First-principles data

At the r²SCAN level, Al₂Cu₂HgS₅ in P1 (Cm-ordered, unlike-pair fraction 37%) (remark: doubtful: it includes the strain energy of another functional's geometry) shows an E − E(Cm order, 68% unlike pairs) of 103.4 meV/atom.